DFT results

* CdIn<sub>4</sub>P<sub>4</sub>Se [R3m], tin substituting for indium, at (0, 0, 0.8), Wyckoff 3a: DD-RSH-CAM charge-state transition level (+/0) referenced to the VBM 1.34 eV, charge-state transition level (+/0) under the CBM 0.00 eV
* Bi<sub>2</sub>O<sub>2</sub>(SO<sub>4</sub>) [C2/c], lead substituting for bismuth: r²SCAN with HSE06 band edges charge-state transition level (+/-) referenced to the VBM 0.96 eV, charge-state transition level (+/-) under the CBM 3.08 eV
* GeAt4O12 [P-1], Cl on O's site, site 2i at 0.16 0.24 0.88: DFT-HSE06 charge-state transition level (+/-) referenced to the VBM 2.22 eV, charge-state transition level (+/-) under the CBM 1.08 eV
* Ba<sub>2</sub>ZrTiO<sub>6</sub> [Fm-3m], barium vacancy: DD-RSH-CAM charge-state transition level (2+/+) referenced to the VBM 1.01 eV, charge-state transition level (2+/+) under the CBM 3.87 eV
* YZnAsO [P4/nmm], aluminum substituting for zinc: r²SCAN with HSE06 band edges (remark: further charges may be stable) charge-state transition level (+/-) referenced to the VBM 1.69 eV, charge-state transition level (+/-) under the CBM 0.10 eV
* AgCuAl<sub>2</sub>Se<sub>4</sub> [I-42m], aluminum vacancy: DFT-HSE06 (remark: further charges may be stable) charge-state transition level (0/-) referenced to the VBM 0.47 eV, charge-state transition level (0/-) under the CBM 1.28 eV, charge-state transition level (-/2-) referenced to the VBM 0.76 eV, charge-state transition level (-/2-) under the CBM 0.98 eV, charge-state transition level (2-/3-) referenced to the VBM 1.17 eV, charge-state transition level (2-/3-) under the CBM 0.57 eV
* WMoS4 [P-6m2], Co on W's site: DFT-HSE06 charge-state transition level (0/-) referenced to the VBM 0.81 eV, charge-state transition level (0/-) under the CBM 0.56 eV, charge-state transition level (-/2-) referenced to the VBM 1.03 eV, charge-state transition level (-/2-) under the CBM 0.33 eV
* Mg2SeS [R-3m], S vacancy: r²SCAN with HSE06 band edges charge-state transition level (2+/+) referenced to the VBM 1.76 eV, charge-state transition level (2+/+) under the CBM 1.14 eV, charge-state transition level (+/0) referenced to the VBM 2.08 eV, charge-state transition level (+/0) under the CBM 0.81 eV
* RbHfF5 [Cmce], F vacancy, site 16g at 0.14 0.21 0.29: DD-RSH-CAM charge-state transition level (+/0) referenced to the VBM 10.70 eV, charge-state transition level (+/0) under the CBM 2.50 eV, charge-state transition level (0/-) referenced to the VBM 10.98 eV, charge-state transition level (0/-) under the CBM 2.21 eV
* Ca(OH)Cl [P63mc], S on Cl's site: DFT-HSE06 (remark: further charges may be stable) charge-state transition level (3+/+) referenced to the VBM 1.51 eV, charge-state transition level (3+/+) under the CBM 5.39 eV, charge-state transition level (+/0) referenced to the VBM 2.27 eV, charge-state transition level (+/0) under the CBM 4.62 eV, charge-state transition level (0/-) referenced to the VBM 2.66 eV, charge-state transition level (0/-) under the CBM 4.23 eV
* ZnAlAsSe [R3m], carbon substituting for arsenic: r²SCAN with HSE06 band edges charge-state transition level (0/-) referenced to the VBM 0.08 eV, charge-state transition level (0/-) under the CBM 2.34 eV
* calcium magnesium pyrophosphate [P-1], interstitial oxygen: r²SCAN with HSE06 band edges charge-state transition level (2+/+) referenced to the VBM 0.69 eV, charge-state transition level (2+/+) under the CBM 6.53 eV, charge-state transition level (+/0) referenced to the VBM 0.92 eV, charge-state transition level (+/0) under the CBM 6.30 eV, charge-state transition level (0/-) referenced to the VBM 2.71 eV, charge-state transition level (0/-) under the CBM 4.50 eV
* LaBiCu<sub>2</sub>O<sub>2</sub>Se<sub>2</sub> [P4mm], nickel substituting for copper: DFT-HSE06 charge-state transition level (+/0) referenced to the VBM 0.45 eV, charge-state transition level (+/0) under the CBM 0.56 eV
* Ag<sub>3</sub>Sn<sub>2</sub>Si<sub>3</sub>P<sub>6</sub> [I-43m], carbon substituting for phosphorus: DD-RSH-CAM charge-state transition level (0/-) referenced to the VBM 0.02 eV, charge-state transition level (0/-) under the CBM 0.38 eV
* O-Si glass (33.3 at.% Si, balance O), hydrogen interstitial, site-averaged: DFT-HSE06 (remark: this method failed its lab check; a learned potential made the glass; HSE06 spreads holes too much in silica) charge-state transition level (+/0) referenced to the VBM 5.11 eV, charge-state transition level (+/0) under the CBM 2.38 eV, charge-state transition level (0/-) referenced to the VBM 4.12 eV, charge-state transition level (0/-) under the CBM 3.37 eV, charge-state transition level (+/-) referenced to the VBM 4.62 eV, charge-state transition level (+/-) under the CBM 2.88 eV
* Bi2Se3 [C2/m], Se on Bi's site, site 4i at 0.23 0 0.7: r²SCAN+rVV10 with HSE06 band edges charge-state transition level (+/-) referenced to the VBM 0.69 eV, charge-state transition level (+/-) under the CBM 0.15 eV